First-principles data

We ran r2SCAN on ZnAl2SeS3 in P1 and found that its elastic constant C11 is 73.2 GPa, its elastic constant C12 is 35.1 GPa, its elastic constant C13 is 39.9 GPa, its elastic constant C22 is 71.8 GPa, its elastic constant C23 is 39.5 GPa and its elastic constant C33 is 78.5 GPa. We ran r2SCAN on ZrCrB in P4/nmm and found that its B0 is 175 GPa. When the (010) surface of FeAuSb4 in P21/c (6.4 Å film) is calculated with HSE06 (remark: doubtful), the electron work function is 4.69 eV. When Sc5PdAu4 in P4/mmm is calculated with r2SCAN, the Sc 3d partial density of states at the Fermi level per eV per Sc atom is 0.73, the Pd 4d partial density of states at the Fermi level per eV per Pd atom is 0.18 and the Au 5d partial density of states at the Fermi level per eV per Au atom is 0.090. When KHgPS4 in P21/m is calculated with r2SCAN+rVV10, the ΔE(VB1–VB2) is 0.02 eV. When Ge4SeTe3 in Pm (+1.6% uniaxial strain along [100], other dimensions held) is calculated with LDA (remark: doubtful: the cells may differ in a second way, such as a distortion that only some of them made, so their differences needn't come from the stated change), the electron effective mass m* is 0.19 m_e. We ran r2SCAN on KCa3RhO6 in R-3c and found that its magnetic moment per atom is 0.00 μB per atom. When Sn3GeS6Se2 in P3m1 is calculated with mBEEF, the electron effective mass m* is 0.47 m_e.